crystal; space group; case; functional; remark; result
CsCuS; Cmcm, No. 63; -; PET-OMat-S (machine-learned potential); -; lowest optical phonon at the zone centre (negative if imaginary) 37.32 cm⁻¹
Ag2AuCu5; Amm2, No. 38; -; r²SCAN; -; volume 13.7 Å³/atom
CsLa2CuSe4; Cmcm, No. 63; -; r²SCAN+rVV10 shifted to the HSE06 gap; -; "calculated onset above band gap 1.14 eV; onset of direct absorption at 10 per μm 3.21 eV; direct absorption at 589 nm 0.50 per μm; efficiency of an ideal solar cell 0.5 μm thick by direct absorption 10.2 %"
Cs2BaPaSe4; P2/m, No. 10; -; r²SCAN+rVV10; -; volume 36.8 Å³/atom
Hg2TeBr3; P21/c, No. 14; -; r²SCAN+rVV10; -; "bulk over shear modulus 2.54; longitudinal sound speed 2.16 km/s; transverse sound speed 1.10 km/s; mean sound speed 1.23 km/s; Debye temperature 117 K; minimum lattice thermal conductivity 0.25 W/(m K)"
SrO4Br2; Ccce, No. 68; -; HSE06+D3; -; calculated band gap 3.51 eV
HfNb3O6; R-3, No. 148; Br replacing O (3-fold site), substitution level 1/24; PBEsol; -; substitution energy 4.76 eV
VZrCN; R3m, No. 160; -; PBEsol; -; volume 10.4 Å³/atom
Pa2OsSi2; Immm, No. 71; -; r²SCAN; -; "electrons per atom (filled shells, Pa 6d) 3.2; band centre from the Fermi level (filled shells, Pa 6d) -2.95 eV; electrons per atom (filled shells, Pa 5f) 1.6; band centre from the Fermi level (filled shells, Pa 5f) -1.29 eV; electrons per atom (filled shells, Os 5d) 6.9; band centre from the Fermi level (filled shells, Os 5d) -2.96 eV"
Mg3YZn3 (0001); P63/m, No. 176; thickness t = 4.5 Å; HSE06; doubtful: it includes the strain energy of another functional's geometry; surface energy 0.87 J/m2
BaZnO2; P3121; -2.4% biaxial strain in the (10-10) plane, other dimensions held; r²SCAN; -; calculated smallest direct gap 3.030 eV
LaRhIrSnP; P4/nmm, No. 129; -; r²SCAN; -; states at the Fermi level 0.36 per eV per atom
Fe10O11 (001); P-1, No. 2; O-terminated, with Fe, O and Fe beneath, from the bulk band edges; r²SCAN+U; -; surface ionization energy 4.44 eV
AgAlTeS; Cc, No. 9; electrons; HSE06 with spin–orbit coupling; -; "Seebeck coefficient at 300 K (doping 1e+18 per cm³) -279 μV/K; Seebeck coefficient at 300 K (doping 1e+19 per cm³) -111 μV/K; Seebeck coefficient at 300 K (doping 1e+20 per cm³) -29 μV/K"
AgAs2O6; C2/m; -; r²SCAN; -; "hole mass (at 16° from [10−1]) 0.73 m_e; hole mass (along b) 0.99 m_e"
ZnInGaO4; Cmcm; -; r²SCAN; -; "electron Frohlich coupling 1.23; electron polaron binding 70 meV; electron polaron mass 0.27 m_e; hole Frohlich coupling 4.03; hole polaron binding 252 meV; mean longitudinal polar phonon 56 meV"